First-principles data

crystal & space group & method & result \\
\hline
Ti2CaBaO6 & No. 8 & r²SCAN & unit cell volume 245.0 Å³; number of formula units Z 2 \\
Rh3Cs2S6 & No. 12 & r²SCAN & unit cell volume 525.1 Å³; number of atoms in the cell 22; volume per atom 23.87 Å³ \\
C15H11NO & P-1 & r²SCAN+rVV10 & unit cell volume 510.7 Å³; number of formula units Z 2 \\
ZrHfSc2CN3 & No. 160 & r²SCAN & unit cell volume (hexagonal axes, Z = 3) 284.4 Å³; volume per atom 11.85 Å³ \\
TaAlO4 & No. 115 & GGA-PBE & unit cell volume (Z = 1) 60.56 Å³; volume per atom 10.09 Å³ \\
W2VTi & No. 65 & MACE-MPA-0 (machine-learned potential) & unit cell volume (8 atoms) 123.7 Å³ \\
Fe2USi2 & No. 139 & SevenNet-l3i5 (machine-learned potential) & unit cell volume 144.6 Å³; number of formula units Z 2 \\
La2B4O9 & No. 2 & HSE06 & unit cell volume (30 atoms) 309.0 Å³ \\